crystal; symmetry; method; hull distance [meV atom⁻¹]; E_coh [eV/atom]; mass density [g/cm3]
VSc2K3Se6; C2/m, #12; r2SCAN+rVV10; 17; 4.34; 4.06